Simulation summary

At the LDA level, Hf4ZrN5 (space group Immm) shows a volume of the conventional unit cell of 224.3 Å³ and a number of formula units Z of 2.
According to LAK, diaspore (AlO2H) has a volume of the conventional unit cell (16 atoms) of 120.0 Å³ and a volume per atom of 7.500 Å³.